Simulation summary

According to r²SCAN, of the electrons alone, at long wavelengths, ordered Ra2BaHf2.5Ti0.5O9 (Amm2) has a linear birefringence of 0.026 and a refraction index of 2.113.

At the HSE06, of the electrons alone, at long wavelengths level, CaMgO2 (P-4m2) shows a linear birefringence of 0.020 and a refraction index of 1.703.

At the HSE06, of the electrons alone, at long wavelengths level, GaNbO4 (C2/m) shows a linear birefringence of 0.095 and a refraction index of 1.988.

At the r²SCAN, of the electrons alone, at long wavelengths level, LiVO3 (P2_1/c) shows a linear birefringence of 0.167 and a refraction index of 1.896.

According to HSE06, on the structure from r²SCAN+U, of the electrons alone, at long wavelengths, Cs2Fe2ZrMo6O24 (P-1) has a linear birefringence of 0.015 and a refraction index of 1.831.

According to r²SCANh, of the electrons alone, at long wavelengths, ordered CuIn0.5Ga0.5S2 (I-4) has a linear birefringence of 0.007 and a refraction index of 2.612.

According to r²SCAN, of the electrons alone, at long wavelengths, BaTa2O6 (Cmcm) has a linear birefringence of 0.159 and a refraction index of 2.168.

At the r²SCAN, of the electrons alone, at long wavelengths level, ordered ZnGe0.5Si0.5N2 (P2_1) shows a linear birefringence of 0.026 and a refraction index of 2.261.